formula, space group, case, functional, "theoretical least direct gap by G0W0, before the exciton [eV]"
cubic Ca3N2, -, -, G0W0@r²SCAN, 2.26
Ga2Ca3O6, R-3m, gap: G0W0, G0W0@r²SCAN, 5.05